Computed values

rev-vdW-DF2 gives HfSn₂SSe₅ [P3m1, no. 156] (-0.75% uniaxial strain along [1-100]) a volume of 25.4 Å^3/atom.
HSE06 predicts that Ca₅MnO₆ [C2/m, no. 12] has a largest magnitude of the magnetisation integrated over one Mn-centred atomic sphere of 4.37 Bohr magnetons.
r2SCAN gives La₈Rh₂C [C2/m, no. 12] a volume dependence of the magnetic moment, ∂ln m/∂ln V of 2.86 and a bulk modulus −V(∂P/∂V) of 16.8 GPa.
r2SCAN+D3(BJ) predicts that dehydroxylated pyrophyllite (Al₂Si₄O₁₁) [P1̄, no. 2] (+1.5% uniaxial strain along [010], other dimensions held) has a strain energy per atom of 1.867 meV atom⁻¹ and a σ (uniaxial, tension positive) of 3.158 GPa.
r2SCAN predicts that BaIr2Ge2 [I4/mmm] has an average interband ε₂ between 800 and 2500 nm of 17.
r2SCAN shifted to the HSE06 gap predicts that CsGaH3 [P-1] has a refractive index n at 27° from [100] (λ = 589 nm) of 1.81, a principal refractive index at 589 nm (6° from b) of 1.85 and a n at 589 nm along the indicatrix axis 33° from the crystallographic c axis of 1.93.
PBEsol predicts that BaSiCl6 [Fm-3m] has a B_0 of 24 GPa.
r2SCAN+rVV10 predicts that BiSc₂F₃ [C2/m, no. 12] has a volume of 17.1 Å^3/atom.
revM06 gives MgTiN₂ [R3̄m, no. 166] a calculated minimum direct band gap of 4.402 eV.
r2SCAN+U predicts that Na₂TlMoF₆ [P2₁/c, no. 14] has a magnetic polarization J of 0.22 T.
HISS+SOC predicts that NbSbP₂O₁₀ [P4mm, no. 99] (+1.6% biaxial strain in the (001) plane) has a calculated bandgap of 3.99 eV.
HSEsol gives ordered Mg₀.₇₅Hg₀.₂₅Te [P4̄3m, no. 215] a volume of 33.3 Å^3/atom.